Calculated properties

Formula, Space group, Method, Bulk modulus [GPa]
Ni2Co(PO4)2, P21, r2SCAN+U, 109
tetragonal La2RuCu3Sn4, "P-4m2, No. 115", r2SCAN, 89
tetragonal MnRh4, "I4/m, No. 87", r2SCAN, 229
orthorhombic Y5AsS4, "Immm, No. 71", r2SCAN, 95
cubic ZrCu4Zn, "F-43m, No. 216", HSE12, 129
rhombohedral AgCu6, "R-3, No. 148", PET-MAD-S 1.6 (machine-learned potential), 126
orthorhombic Mn2InB2, "Cmmm, No. 65", HSE06, 213
rhombohedral Sc4Zn2GaAl, "R-3m, No. 166", r2SCAN, 84
orthorhombic Y3NbO7, "Cmcm, No. 63", PBEsol, 149
tetragonal TiZr2Ru, "I4/mmm, No. 139", PET-MAD-S 1.6 (machine-learned potential), 107
rhombohedral Sc4CoZnAl2, "R-3m, No. 166", SevenNet-0 (machine-learned potential), 73
triclinic KGaSiSeS3, "P1, No. 1", SevenNet-l3i5 (machine-learned potential), 23
SrPt3Ga2, P6/mmm, r2SCAN, 141
monoclinic NdY2ZrCr6Mn2Al6C6, "Cm, No. 8", r2SCAN, 123
monoclinic Ca4GdO(BO3)3, "Cm, No. 8", PBE, 96
PtPdNi2Si2, P3m1, PET-OMat-S (machine-learned potential), 140
tetragonal Ni2PtGe, "I4/mcm, No. 140", r2SCAN, 209
Hf2ZrP2, P4/mbm, r2SCAN, 150
trigonal SiC3, "P31m, No. 157", r2SCAN, 295
Ba(BF4)2, C2/m, r2SCAN, 43
HfAu6Zn6, P6/mmm, r2SCAN, 119
rhombohedral CdAlSbSe, "R3m, No. 160", PET-OMat-S (machine-learned potential), 45
hexagonal HfTa3N4, "P-6m2, No. 187", r2SCAN, 325
trigonal ZnCd3STe3, "P3m1, No. 156", PET-OMat-S (machine-learned potential), 38